Computed values

| Crystal | Symmetry | Case | Functional | Remark | Result |
|---|---|---|---|---|---|
| KRbTiF4Cl2 | Cm | - | DFT (r2SCAN) | doubtful | hole mass (harmonic mean over directions) 5.140 m_e |
| rhombohedral ScAlSb2S6 | R3m | - | SCAN | - | hole mass (harmonic mean over directions) 1.307 m_e |
| Be4MgTe5 | I-4m2 | - | mBJ | - | hole mass (harmonic mean over directions) 0.468 m_e; median energy of the optical transitions 5.681 eV |
| Ca2Mg4Se3S3 | P2/m | 1 + 1 superlattice | DFT (r2SCAN) | - | hole mass (harmonic mean over directions) 0.484 m_e |
| WSSe | P3m1 | -0.75% biaxial strain in the (0001) plane | GFN1-xTB (tight binding) | doubtful: it relaxed to a cell whose proportions differ from the given one's by over 8% | hole mass (harmonic mean over directions) 1.279 m_e; energy relative to the unstrained cell 1.385 meV/atom; mean in-plane stress, positive in tension -1.702 GPa |
| monoclinic magnesium tungstate | - | (001) in-plane biaxial strain of +1% | DFT (r2SCAN) | doubtful | hole mass (harmonic mean over directions) 2.536 m_e |
| PbVS3 | Cmc21 | - | OFR2 | doubtful: the gap is so narrow that the bands may be inverted | hole mass (harmonic mean over directions) 2.795 m_e |
| rhombohedral LaHI2 | R3m | - | LDA+U | - | hole mass (harmonic mean over directions) 3.161 m_e |
| tetragonal La2PtO2 | I4/mmm | - | MS2 | - | hole mass (harmonic mean over directions) 0.324 m_e |
| MgAgAlSe3 | Cm | -3% uniaxial strain along [010], other dimensions held | MS0 | - | hole mass (harmonic mean over directions) 0.937 m_e |
| rhombohedral ZnSnSi2O6 | R-3 | - | r2SCAN+rVV10 | - | hole mass (harmonic mean over directions) 0.769 m_e |
| trigonal K2GaO2F | P-3m1 | - | DFT (PBEsol) | doubtful | hole mass (harmonic mean over directions) 4.341 m_e |